Computed values

When CaF2 [#136] is calculated with PET-MAD-S 1.6 (machine-learned potential), the volume of the conventional unit cell is 95.51 Å³ and the number of formula units Z is 2. When ZrTaSiN [#160] is calculated with MACE-MPA-0 (machine-learned potential), the unit cell volume (hexagonal axes) is 175.9 Å³ and the number of atoms in the cell is 12. We ran MACE-MPA-0 (machine-learned potential) on Ba2TbNbO6 [#87] and found that its conventional cell volume (20 atoms) is 313.7 Å³. When Pb4ZnSe4Te [#156] is calculated with PET-OMAD-S (machine-learned potential), the cell volume V (Z = 1) is 289.4 Å³. When Zr2CoNiBi2 [#115] is calculated with HSE06 hybrid DFT, the cell volume V is 117.8 Å³ and the number of atoms in the cell is 6. When Na4H3F [#221] is calculated with PET-MAD-S 1.6 (machine-learned potential), the unit-cell volume (Z = 1) is 104.0 Å³. When CdHgSeTe [#187] is calculated with r²SCAN+rVV10, the unit-cell volume is 268.7 Å³ and the number of formula units Z is 2. When MnCo8 [#139] is calculated with DFT (PBEsol), the cell volume V is 190.9 Å³ and the number of formula units Z is 2. We ran PET-MAD-S 1.6 (machine-learned potential) on Rh6Mg4InGa [#139] and found that its cell volume is 354.9 Å³ and its number of formula units Z is 2. When Li2Sr6SbAsO12 [#148] is calculated with PET-OMat-S (machine-learned potential), the conventional cell volume (hexagonal axes, Z = 3) is 924.3 Å³. When IrPdSi2 [#31] is calculated with DFT (PBE), the volume of the conventional unit cell (Z = 2) is 118.1 Å³ and the volume per atom is 14.77 Å³. We ran DFT (PBE) on Hf2SiO [#166] and found that its unit cell volume (hexagonal axes) is 185.1 Å³ and its number of formula units Z is 3. We ran r2SCAN meta-GGA on VRe4N3 [P-6m2] and found that its unit-cell volume is 85.60 Å³ and its number of atoms in the cell is 8. We ran rev-vdW-DF2 on SnGe3Se4 [#6] and found that its unit cell volume is 196.3 Å³ and its number of formula units Z is 1. We ran MACE-MPA-0 (machine-learned potential) on AuCu2Sn3 [#8] and found that its unit cell volume is 503.1 Å³ and its number of atoms in the cell is 24. When CuGaSi2As4 [#31] is calculated with r2SCAN meta-GGA, the cell volume V is 336.6 Å³ and the number of atoms in the cell is 16.